Cd2HgSSe2 (space group No. 156) / LDA / unit cell volume (Z = 1): 127.5 Å³ / volume per atom: 21.25 Å³
NiRhSe2 (space group P-3m1) / r²SCAN / unit cell volume: 66.00 Å³ / number of atoms in the cell: 4
Ca2Ni3AgSb4 (space group P-4m2) / r²SCAN / volume of the unit cell: 208.8 Å³ / number of atoms in the cell: 10
Co3IrSi8 (space group C2/m) / GFN1-xTB (tight binding) / unit cell volume (Z = 2): 345.0 Å³
B4HfTi (space group No. 191) / GGA-PBEsol / cell volume V: 54.33 Å³ / number of formula units Z: 1
Ag5Cu3 (space group No. 10) / N12 / unit cell volume (8 atoms): 121.0 Å³
Ag2GeS4Sr (space group No. 23) / r²SCAN+rVV10 / cell volume: 354.7 Å³ / number of atoms in the cell: 16
SiZr2 (space group No. 62) / PET-MAD-S 1.6 (machine-learned potential) / volume of the unit cell: 239.1 Å³ / number of formula units Z: 4
ScAlTa2O8 (space group P1) / r²SCAN / volume of the conventional unit cell: 125.4 Å³ / number of atoms in the cell: 12
InMgNi (space group No. 62) / r²SCAN+rVV10 / unit cell volume: 222.6 Å³ / number of atoms in the cell: 12
CdMgS2 (space group No. 123) / HSE06 / volume of the unit cell: 76.34 Å³ / number of formula units Z: 1 / volume per atom: 19.09 Å³
Pt2Si2Y (space group No. 139) / r²SCAN / unit cell volume: 171.2 Å³ / number of formula units Z: 2